{"formula": "W(N3)6", "sg": "P-3", "case": "(10-11) surface", "xc": "r2SCAN+rVV10", "remark": "perhaps lowered by a distortion", "surface energy σ [J m⁻²]": 0.14}